Calculated properties

PBEsol+DMFT run on FeCo3 (R-3m) finished: electronic specific-heat coefficient γ = 59.56 mJ/(mol K²)
PBEsol+DMFT run on ordered V2In0.5Al0.5C (P-6m2) finished: electronic specific-heat coefficient γ = 7.040 mJ/(mol K²)
PBEsol+DMFT run on Nb4CoIr3 (Pm) finished: electronic specific-heat coefficient γ = 10.296 mJ/(mol K²)
PBEsol+DMFT run on V2AuAl (I4/mmm) finished: electronic specific-heat coefficient γ = 8.864 mJ/(mol K²)
PBEsol+DMFT run on Sc2RuNi (Fm-3m) finished: electronic specific-heat coefficient γ = 5.128 mJ/(mol K²)
PBEsol+DMFT run on VHf3S4Te4 (P3m1), +3.6% shear, axes [11-20] and [0001] finished: electronic specific-heat coefficient γ = 20.81 mJ/(mol K²)
PBEsol+DMFT run on Sc6RuTe2 (P-62m), -2.25% uniaxial strain along [1-100] finished: electronic specific-heat coefficient γ = 24.777 mJ/(mol K²)
PBEsol+DMFT run on (100) DyCo2Si2 surface (I4/mmm), 3.8 Å thick film finished: electronic specific-heat coefficient γ = 18.340 mJ/(mol K²)
PBEsol+DMFT run on Pd5Ag (P4/mmm) finished: electronic specific-heat coefficient γ = 28.020 mJ/(mol K²)
PBEsol+DMFT run on CaRh2B2 (Fddd) finished: electronic specific-heat coefficient γ = 2.190 mJ/(mol K²)
PBEsol+DMFT run on Ca2Rh2Zn (C2/c) finished: electronic specific-heat coefficient γ = 6.715 mJ/(mol K²)
PBEsol+DMFT run on Hf2Mn3Co (R-3m) finished: electronic specific-heat coefficient γ = 41.478 mJ/(mol K²)
PBEsol+DMFT run on V3ZrS5Te3 (P3m1) finished: electronic specific-heat coefficient γ = 91.01 mJ/(mol K²)
PBEsol+DMFT run on Zr2MoMg (P4/mmm) finished: electronic specific-heat coefficient γ = 8.884 mJ/(mol K²)
PBEsol+DMFT run on dichromium carbide (Cr2C) (I4/mcm), lattice parameters set to Cr2B values finished: electronic specific-heat coefficient γ = 7.617 mJ/(mol K²)
PBEsol+DMFT run on MoW2B6 (R-3m) finished: electronic specific-heat coefficient γ = 8.721 mJ/(mol K²)